Crystal  Symmetry  Method  Remark  Result
orthorhombic Cu1 Nd2 S5 Sc1  Cmc21, #36  DFT-r2SCAN  4f levels left out  calculated band gap 0.49 eV
orthorhombic Cu1 Ge1 Te1  Pmn21, #31  r²SCAN+SOC  -  DOS near EF (about ±0.2 eV) 0.444 states/eV per atom
orthorhombic Al4 In1 Te7  Pmn21, #31  r²SCAN+rVV10 shifted to the HSE06 gap  -  calculated offset of the absorption onset above the band gap 0.08 eV; photon energy at which the direct absorption coefficient reaches 10 μm⁻¹ 1.34 eV; α_dir(589 nm) 5.4 per μm; ideal solar cell efficiency for a 0.5 μm thick absorber with direct absorption only 13.5 %
triclinic Ag2 F8 Rb1 Zn1  P-1, #2  DFT-HSE06  -  calculated band gap 0.00 eV